La<sub>2</sub>PdAl<sub>2</sub> (C2/m, no. 12); r2SCAN; mean net atomic charge of La from Bader analysis 1.12 e; mean net atomic charge of Pd from Bader analysis -2.03 e; mean net atomic charge of Al from Bader analysis -0.11 e
Sn<sub>4</sub>As<sub>3</sub>Se (Cmmm, no. 65); r²SCAN+rVV10; mean net atomic charge of Sn from Bader analysis 0.78 e; mean net atomic charge of As from Bader analysis -0.76 e; mean net atomic charge of Se from Bader analysis -0.85 e